Computed values

[r²SCAN+U] Y2Co(SO4)2(TeO3)2 (P-1), (001) surface, ending in Y over O: outward displacement of the outermost Y atoms relative to the slab centre = -0.50 Å
[r²SCAN] (010)-oriented Ca2YAu3 surface (Cmmm, orthorhombic), Ca termination above Au: outward displacement of the outermost Ca atoms relative to the slab centre = -0.02 Å
[r²SCAN+rVV10] (102)-oriented CsI4 surface (P21/c, monoclinic), I termination above CsI: outward displacement of the outermost I atoms relative to the slab centre = 0.20 Å
[r²SCAN] (010)-oriented BaAg2SnS4 surface (I222, orthorhombic), 2 S termination above BaAg2Sn: outward displacement of the outermost S atoms relative to the slab centre = 0.06 Å
[r²SCAN] PtCuIn4 (P4/mmm), (101) surface, ending in 2 In over PtCu: outward displacement of the outermost In atoms relative to the slab centre = -0.04 Å
[r²SCAN] Sc3CoC4 (Immm), (001) surface, ending in Sc over 2 C: outward displacement of the outermost Sc atoms relative to the slab centre = -0.08 Å
[r²SCAN] (10-14)-oriented SrZr4(AsO4)6 surface (R-3, rhombohedral), O termination above Zr2O2: outward displacement of the outermost O atoms relative to the slab centre = -0.05 Å
[r²SCAN] Fe7Co (Immm), (011) surface, ending in half a plane of Fe over Fe, Fe, Fe and Co: outward displacement of the outermost Fe atoms relative to the slab centre = -0.18 Å
[r²SCAN] (110)-oriented CaNiPt surface (Imma, orthorhombic), a half layer of Ca termination above NiPt: outward displacement of the outermost Ca atoms relative to the slab centre = -0.04 Å
[r²SCAN] La3Ag2In4 (C2/m), (010) surface, ending in La3Ag2In4 over La3Ag2In4: outward displacement of the outermost In atoms relative to the slab centre = 0.13 Å, outward displacement of the outermost La atoms relative to the slab centre = -0.09 Å, outward displacement of the outermost Ag atoms relative to the slab centre = -0.14 Å
[r²SCAN] β-Fe2O(PO4), (110) face, a half layer of Fe2O4 termination above OP, Fe2O4 and OP, pattern: 2 of 2 that end so: outward displacement of the outermost Fe atoms relative to the slab centre = -0.66 Å
[r²SCAN+rVV10] (100)-oriented SiTe3 surface (Pnma, orthorhombic), 2 Te termination above Te: outward displacement of the outermost Te atoms relative to the slab centre = 0.12 Å
[r²SCAN] KHoW2O8 (potassium holmium tungstate) (C2/c, monoclinic), (001) face, O termination above O and O: outward displacement of the outermost O atoms relative to the slab centre = 0.29 Å
[r²SCAN+U] SrVF6 (P-1), (1-10) surface, ending in F over F and F: outward displacement of the outermost F atoms relative to the slab centre = -0.03 Å
[r²SCAN] (100)-oriented MgCu2 Laves phase surface, a half layer of Mg termination above 2 Cu: outward displacement of the outermost Mg atoms relative to the slab centre = -0.22 Å
[r²SCAN] (010)-oriented Ba2Rh2In3 surface (C2/m, monoclinic), Ba2Rh2In3 termination above Ba2Rh2In3: outward displacement of the outermost Ba atoms relative to the slab centre = 0.43 Å, outward displacement of the outermost Rh atoms relative to the slab centre = -0.40 Å
[r²SCAN+U] MnPO4 (Pnma), (101) surface, ending in 2 O over O: outward displacement of the outermost O atoms relative to the slab centre = -0.10 Å
[r²SCAN] Ge(SO3)2 (P21/c), (010) surface, ending in O over O, S, O and Ge: outward displacement of the outermost O atoms relative to the slab centre = 0.45 Å
[r²SCAN] BaZr(BO3)2 (R-3c), (0001) surface, ending in half a plane of Ba over BO3: outward displacement of the outermost Ba atoms relative to the slab centre = -0.68 Å
[r²SCAN] (100)-oriented CuAg5 surface (P4/mmm, tetragonal), a half layer of CuAg2 termination above 3 Ag: outward displacement of the outermost Cu atoms relative to the slab centre = -0.41 Å, outward displacement of the outermost Ag atoms relative to the slab centre = -0.18 Å
[r²SCAN] Ga4Al5 (Cmmm), (010) surface, ending in Ga2Al over 3 Al: outward displacement of the outermost Al atoms relative to the slab centre = -0.01 Å, outward displacement of the outermost Ga atoms relative to the slab centre = 0.15 Å
[r²SCAN] orthorhombic Y2W3O12 (Pbcn), (011) surface, ending in O (out of 3 O) over O, WO, O, O, O, 2 O (out of 3 O) and O: outward displacement of the outermost O atoms relative to the slab centre = -1.84 Å
[r²SCAN+rVV10] (1110)-oriented MgHg2Cd2Se5 surface (I-4m2, tetragonal), MgHg2Cd2Se5 termination above MgHg2Cd2Se5: outward displacement of the outermost Cd atoms relative to the slab centre = -0.54 Å, outward displacement of the outermost Hg atoms relative to the slab centre = -0.58 Å, outward displacement of the outermost Mg atoms relative to the slab centre = -0.49 Å
[r²SCAN] (100)-oriented DyCuAs2 surface (P4/nmm, tetragonal), DyCuAs2 termination above DyCuAs2: outward displacement of the outermost Dy atoms relative to the slab centre = -0.23 Å, outward displacement of the outermost Cu atoms relative to the slab centre = -0.36 Å
[r²SCAN] TbRu2Ge2 (I4/mmm), (103) surface, ending in Ru over Ge: outward displacement of the outermost Ru atoms relative to the slab centre = -0.13 Å
[r²SCAN] Zr5C3As2 (R-3m), (01-12) surface, ending in As over Zr, Zr, C and ZrC: outward displacement of the outermost As atoms relative to the slab centre = 0.20 Å
[r²SCAN] CaZrO3 (calcium zirconium oxide) (R-3c, rhombohedral), (10-11) face, a half layer of CaO termination above O: outward displacement of the outermost Ca atoms relative to the slab centre = -0.12 Å, outward displacement of the outermost O atoms relative to the slab centre = -0.39 Å
[r²SCAN] La2Cu2In (P4/mbm), (100) surface, ending in La over Cu: outward displacement of the outermost La atoms relative to the slab centre = -0.18 Å
[r²SCAN] (11-20)-oriented ScTiSbO6 surface (P-31c, trigonal), 2 O termination above O: outward displacement of the outermost O atoms relative to the slab centre = -0.09 Å
[r²SCAN] (0001)-oriented LaAg3Al2 surface (P6/mmm, hexagonal), a half layer of Ag termination above LaAl2: outward displacement of the outermost Ag atoms relative to the slab centre = -0.40 Å
[r²SCAN] β-brass (CuZn) (Pm-3m, cubic), (111) face, a half layer of Zn termination above Cu: outward displacement of the outermost Zn atoms relative to the slab centre = -0.27 Å
[r²SCAN] (01-12)-oriented Sr2Rh3Ir surface (R-3m, rhombohedral), a half layer of RhIr termination above Sr: outward displacement of the outermost Rh atoms relative to the slab centre = -0.23 Å, outward displacement of the outermost Ir atoms relative to the slab centre = -0.40 Å